First-principles data

Compound & Symmetry & Case & Functional & Result \\
\hline
YPtSb (110) [F$\bar{4}$3m] on a LiI (110) [Fm$\bar{3}$m] substrate, lattice match 2 & - & - & r²SCAN+rVV10 & work of separation per unit area 0.657 J m-2; minimum distance across the interface d$_{min}$ 2.63 Å; dipole-induced potential shift at the interface 0.0959 eV \\
monoclinic In$_2$BiSb & P2$_1$/m & +0.75% equibiaxial strain in (100) & PBEsol & lattice parameter a 4.751 Å; b-axis lattice constant 4.910 Å; lattice parameter c 9.747 Å; mass density 8.185 g/cc; average distance from each atom to its closest neighbor 3.052 Å; d$_{min}$(Sb–first shell) 3.030 Å \\